Simulation summary

IrGa3 in P42/mnm was studied in PBEsol, where its cell volume V (16 atoms) equals 280.0 Å³ and its volume per atom equals 17.50 Å³.

Within MACE-MPA-0 (machine-learned potential), MnRu2As in Fm-3m is found to have a cell volume V (16 atoms) of 221.3 Å³.